Simulation summary

[DFT-HSE06] orthorhombic aluminum indium oxide AlIn₃O₄ (No. 38): energy of mixing from InO and AlO in the I4/mmm structure = -14.76 meV/atom